Computed values

| formula | symmetry | functional | remark | total spin moment [μB/formula unit] |
|---|---|---|---|---|
| monoclinic K2MnBr4 | P21/m | r2SCAN+U+rVV10 | - | 0.00 |
| monoclinic GeSi15C16 | Pm | HSE06+D3 | - | 0.00 |
| Rb2CuPd2S4 | Fmmm | r2SCAN+rVV10 | - | 0.00 |
| trigonal CuTiSe2 | P-3m1 | DFT-PBE | - | 0.54 |
| monoclinic Er2Mo2O7 | P21 | r2SCAN+U | 4f moments left out; the magnetic order is undecided | 4.00 |
| AgCuO2 | R-3m | DFT-r2SCAN | - | 0.00 |
| Cs2MoOF5 | I4mm | HSEsol | another spin order may be lower | 1.00 |
| cubic perovskite lanthanum manganese oxide | - | rev-vdW-DF2 | - | 3.44 |